Computed values

formula	symmetry	method	remark	result
Ni3TeO6	R3, No. 146	r2SCANh	-	magnetic moment 0.00 μB per formula unit
Ba3Mn5O8	P-4	r2SCAN+U	-	total magnetic moment per formula unit 5.00 μB
CrH2	Fm-3m, No. 225	GGA-PBE	-	net magnetisation 0.00 μB per formula unit
AgCuCo2F8	Cmmm	r2SCAN+U	-	net magnetisation 4.00 μB per formula unit
ScCu4B	R3m	r²SCAN	-	net moment 0.00 μB/formula unit
Co3Si	Fm-3m	r²SCAN	-	net magnetisation per formula unit 4.23 μB
AgMoO3	Pm-3m	r²SCAN	the magnetic order is undecided	magnetic moment 0.19 μB per formula unit
PVO4	Cmcm	MS1	other calculations of this phase find no net moment	magnetic moment 2.00 μB/formula unit
KGa2AsSe2	P-4m2, No. 115	r2SCAN+rVV10	-	magnetic moment 0.00 μB/formula unit
Sc3Ir2Si3	Cmcm, No. 63	r²SCAN	-	net magnetic moment 0.00 μB per formula unit
Ir6In2PbB3	P-62m, No. 189	r²SCAN	-	magnetic moment 0.00 μB per formula unit
LiMnAs	C2, No. 5	r²SCAN	-	total magnetic moment 0.00 μB/formula unit
K3CaPu2O9	Cm, No. 8	r2SCAN+U	-	net moment per formula unit 1.00 μB
Lu2PS	P4/mmm	r²SCAN	-	net magnetic moment 0.00 μB per formula unit
Sm2TiN3	P-3m1, No. 164	GGA-PBE	4f moments left out	net magnetic moment 0.00 μB/formula unit
VCu8	I4/mmm, No. 139	r2SCAN+D3(BJ)-ATM	not the ground state	total spin moment 2.80 μB per formula unit
Au2BrCl	Pmmn, No. 59	r2SCAN+rVV10	-	net magnetic moment 0.00 μB per formula unit
Sc2NbC2	R-3m, No. 166	r²SCAN	-	net magnetic moment 0.00 μB/formula unit
ZnInGaO4	P2/m, No. 10	r²SCAN	-	total magnetic moment per formula unit 0.00 μB
NpRh2Si2	I4/mmm	r²SCAN	other calculations of this phase find no net moment	magnetic moment 4.3 μB/formula unit
NaCrF6	R-3, No. 148	r2SCAN+U	the magnetic order is undecided	magnetic moment per formula unit 1.00 μB
Zr2Co3Pt	R-3m	r²SCAN	-	total spin moment 3.53 μB/formula unit
delafossite CuScO2	R-3m, No. 166	r²SCAN	other calculations of this phase find no net moment	total magnetic moment per formula unit 1.22 μB
KNdTe2	R-3m, No. 166	HSE	other calculations of this phase find no net moment	net moment 2.99 μB/formula unit